| Formula | Symmetry | Functional | Result |
|---|---|---|---|
| NiPtSi | No. 129 | r2SCAN | states at Fermi level with spin-orbit coupling 0.11 per eV per atom; cohesive energy with spin-orbit coupling 5.42 eV/atom |
| Hf$_5$Ir$_3$ | No. 178 | r2SCAN | states at Fermi level with spin-orbit coupling 0.75 per eV per atom; cohesive energy with spin-orbit coupling 7.04 eV/atom |
| Ba$_2$Au$_4$SnSb$_3$ | No. 115 | r2SCAN+rVV10 | states at Fermi level with spin-orbit coupling 0.29 per eV per atom |
| TaIr$_5$Al$_4$ | No. 123 | r2SCAN | states at Fermi level with spin-orbit coupling 0.18 per eV per atom; cohesive energy with spin-orbit coupling 6.35 eV/atom |
| La$_2$YbPdPt$_2$Sn$_3$ | No. 38 | r2SCAN | states at Fermi level with spin-orbit coupling 0.90 per eV per atom |
| HfCo$_4$Ge$_2$ | No. 136 | r2SCAN | states at Fermi level with spin-orbit coupling 0.58 per eV per atom |
| Ta$_2$NbPd | No. 123 | r2SCAN | states at Fermi level with spin-orbit coupling 0.92 per eV per atom |
| YIr$_3$B$_4$ | No. 176 | r2SCAN | states at Fermi level with spin-orbit coupling 0.10 per eV per atom; cohesive energy with spin-orbit coupling 6.54 eV/atom |
| Ba$_3$Au | No. 123 | r2SCAN | states at Fermi level with spin-orbit coupling 0.75 per eV per atom |
| Ba$_8$Pt$_3$Au | No. 166 | r2SCAN+rVV10 | states at Fermi level with spin-orbit coupling 0.67 per eV per atom |
| Ti$_2$Ni$_9$Pt | No. 123 | r2SCAN | states at Fermi level with spin-orbit coupling 0.83 per eV per atom; cohesive energy with spin-orbit coupling 4.92 eV/atom |
| AgAu$_7$ | No. 225 | r2SCAN | states at Fermi level with spin-orbit coupling 0.26 per eV per atom |
| Ca$_5$Pt$_2$In | No. 140 | r2SCAN | states at Fermi level with spin-orbit coupling 0.31 per eV per atom |
| Pa(SO4)3 | P63/m | r2SCAN | states at Fermi level with spin-orbit coupling 0.48 per eV per atom |
| CaIr$_3$Si$_7$ | No. 167 | r2SCAN | states at Fermi level with spin-orbit coupling 0.23 per eV per atom; cohesive energy with spin-orbit coupling 5.55 eV/atom |
| Hf2Ni2Ir4B | I4/mmm | r2SCAN | states at Fermi level with spin-orbit coupling 0.43 per eV per atom; cohesive energy with spin-orbit coupling 6.67 eV/atom |
| SrAuSi | No. 187 | r2SCAN | states at Fermi level with spin-orbit coupling 0.52 per eV per atom |
| La$_6$Sn$_2$TeSe$_3$ | No. 12 | r2SCAN+rVV10 | states at Fermi level with spin-orbit coupling 0.39 per eV per atom |
| Cu3Ag2Au2 | C2/m | r2SCAN | states at Fermi level with spin-orbit coupling 0.27 per eV per atom |
| Ca$_2$Pd$_4$AuAs$_3$ | No. 115 | r2SCAN | states at Fermi level with spin-orbit coupling 0.59 per eV per atom |
| Co$_3$Ni$_4$Ir | No. 12 | r2SCAN | states at Fermi level with spin-orbit coupling 0.98 per eV per atom; cohesive energy with spin-orbit coupling 4.79 eV/atom |
| Tl$_2$AgF$_6$ | No. 136 | r2SCAN | states at Fermi level with spin-orbit coupling 0.14 per eV per atom |
| InSn$_2$Bi | No. 123 | r2SCAN+rVV10 | states at Fermi level with spin-orbit coupling 0.50 per eV per atom |
| HfMn$_4$Zn | No. 216 | r2SCAN | states at Fermi level with spin-orbit coupling 0.55 per eV per atom; cohesive energy with spin-orbit coupling 3.41 eV/atom |
| Ti4Ta2C5 | C2/m | r2SCAN | states at Fermi level with spin-orbit coupling 0.32 per eV per atom; cohesive energy with spin-orbit coupling 7.48 eV/atom |
| Zr$_6$CuSb$_2$ | No. 189 | r2SCAN | states at Fermi level with spin-orbit coupling 0.77 per eV per atom |
| Sc4OsCu2Ga | R-3m | r2SCAN | states at Fermi level with spin-orbit coupling 0.57 per eV per atom |
| Ca$_2$Rh$_4$InSb$_3$ | No. 115 | r2SCAN | states at Fermi level with spin-orbit coupling 0.53 per eV per atom |
| CoInSn$_4$ | No. 15 | r2SCAN | states at Fermi level with spin-orbit coupling 0.42 per eV per atom |
| Ta$_2$RhSe$_6$ | No. 12 | r2SCAN+rVV10 | states at Fermi level with spin-orbit coupling 0.28 per eV per atom |
| Tl$_3$CrSn$_2$Se$_6$ | No. 12 | r2SCAN+rVV10 | states at Fermi level with spin-orbit coupling 0.31 per eV per atom |
| HfMn$_5$Al$_7$ | No. 44 | r2SCAN | states at Fermi level with spin-orbit coupling 0.53 per eV per atom; cohesive energy with spin-orbit coupling 3.92 eV/atom |